Task: estimate the r²SCAN+rVV10 with HSE06 band edges result for F-43m SiGe(110) covered by Fm-3m GeTe(100).
Answer: valence offset (film less substrate) 0.58 eV and conduction offset (film less substrate) -0.15 eV

Q: What does r²SCAN+D3(BJ) give for CuS3Sn (R-3) (-2.25% uniaxial strain along [0001], other dimensions held) (remark: without LO-TO splitting)?
A: The top optical phonon is 354 cm-1.

Task: estimate the DFT-r2SCAN result for Pt3Zn5 (Cmmm).
Answer: unscreened plasma energy of free electrons 5.79 eV, least unscreened plasma energy over polarisations 4.87 eV, lowest plasmon 13.79 eV, plasmonic quality −ε1/ε2 at 633 nm 0.55, sunlight absorbed by an opaque piece 37 % and daylight through a 10 nm film 33 %

Q: What does r²SCAN+rVV10 give for CaCdCl5In (C2/c)?
A: The energy above hull is 68 meV/atom, the cohesive energy is 3.37 eV/atom and the density is 3.13 g/cm³.

Q: What does revPBE+D3 give for Mo5Ge3 (P63/mcm)?
A: The net moment is 0.00 μB/atom.

Q: What does DFT-HSE06 give for CeO5Ti2 (P-1)?
A: The computed band gap is 0.87 eV.

Task: estimate the DFT-HSE06 result for the (110) surface plane of K2PdF4 (potassium tetrafluoropalladate(II)) (C2/m) (15.0 Å film).
Answer: surface energy 0.30 J/m2

Task: estimate the DFT-r2SCAN result for Ti4Pd4Au (I4/mmm).
Answer: resistivity times mean free path along worst axis 16.7 ×10⁻¹⁶ Ω m² and spin polarisation of current 11 %

Q: What does DFT (LDA) give for O12Ru7Si2 (C2/c) (on the lattice of Fe7Si2O12)?
A: The computed band gap is 0.00 eV.

Q: What does DFT-r2SCAN give for InPd2Sr2 (Fdd2)?
A: The states at the Fermi level is 0.57 per eV per atom.

Q: What does DFT-r2SCAN give for Pb2S3Sn4Te3 (P2/m)?
A: The energy of formation is -0.33 eV/atom.

Task: estimate the DFT-r2SCAN result for Ca2Mg3Pt2 (C2/m).
Answer: energy of formation -0.74 eV/atom